First-principles data

Q: What does r²SCAN give for Cs2K2OBr2 (I4/mmm)?
A: The CBM effective mass is 0.40 m₀.

Task: estimate the r2SCAN+U result for BiMn2ScO6 (R3).
Answer: electron DOS effective mass 2.1 m₀, CB effective density of states at 300 K 7.7e+19 cm^-3, energy difference from the first conduction band to the next with the same spin 0.92 eV, separation between the spin-up and spin-down conduction band minima 1.56 eV, hole effective mass 0.89 m₀ and hole DOS effective mass 1.8 m₀

Q: What does r²SCAN give for K2FeS2F (P-3m1)?
A: The mean atoms-in-molecules (AIM) basin volume for K is 19.6 Å³, the mean atoms-in-molecules (AIM) basin volume for Fe is 10.4 Å³, the mean atoms-in-molecules (AIM) basin volume for S is 27.0 Å³ and the mean atoms-in-molecules (AIM) basin volume for F is 17.7 Å³.

Q: What does r²SCAN give for the (10-10) Cr3N2 surface (R-3c, #167) (terminated by Cr3N2 over Cr3N2)?
A: The vacuum work function is 3.90 eV.

Q: What does HSE06 + SOC give for an In0.3125Ga0.6875As0.75Sb0.25/In0.125Al0.5625Ga0.3125As0.375Sb0.625 heterostructure on a (001) InP substrate?
A: The barrier height for electrons going from In0.3125Ga0.6875As0.75Sb0.25 to In0.125Al0.5625Ga0.3125As0.375Sb0.625 is 0.869 eV, the barrier height for holes going from In0.3125Ga0.6875As0.75Sb0.25 to In0.125Al0.5625Ga0.3125As0.375Sb0.625 is -0.0698 eV, the theoretical bandgap of In0.3125Ga0.6875As0.75Sb0.25 is 0.495 eV and the theoretical bandgap of In0.125Al0.5625Ga0.3125As0.375Sb0.625 is 1.29 eV.

Task: estimate the r²SCAN result for Co5Zn (P-62m, #189).
Answer: spectral width of the indefinite-permittivity range 0.00 eV and average interband ε₂ between 800 and 2500 nm 45

Q: What does r²SCAN give for BaYMg6 (P-6m2, #187)?
A: The elastic constant C11 is 40.6 GPa, the elastic constant C12 is 30.7 GPa, the elastic constant C13 is 16.5 GPa, the elastic constant C33 is 69.1 GPa and the elastic constant C44 is 12.9 GPa.

Task: estimate the r²SCAN result for Ca2PaRh2 (C2/c, #15).
Answer: Bader partial charge averaged over Ca sites 1.31 e, Bader partial charge averaged over Pa sites 0.90 e and Bader partial charge averaged over Rh sites -1.76 e

Task: estimate the r2SCAN+U result for Na2CeCo3F12 (R-3m, #166).
Answer: Bader partial charge averaged over Na sites 0.93 e, Bader partial charge averaged over Ce sites 2.65 e, Bader partial charge averaged over Co sites 1.53 e and Bader partial charge averaged over F sites -0.76 e

Q: What does r²SCAN give for Au7Sn (Fm-3m, #225)?
A: The lowest optical phonon frequency at Γ (imaginary shown as negative) is 31.34 cm-1.

Task: estimate the r2SCAN+rVV10 with HSE06 band edges result for a fluorine substitutional on tellurium in CdZnTe2 (I-42d, #122) (in the growth that favours it most).
Answer: ΔEf(q = +1) with the Fermi energy at the VBM 0.70 eV, ΔEf(q = 0) with the Fermi energy at the VBM 2.06 eV, ΔEf(q = -1) with the Fermi energy at the VBM 2.83 eV and ΔEf(q = -2) with the Fermi energy at the VBM 5.25 eV

Q: What does r²SCAN give for Ti2Ru3Sb2 (R3m, #160) (at 300 K)?
A: The lattice contribution to the thermal conductivity parallel to a is 12 W/mK, the κL,b is 12 W/mK and the κL along c is 9.4 W/mK.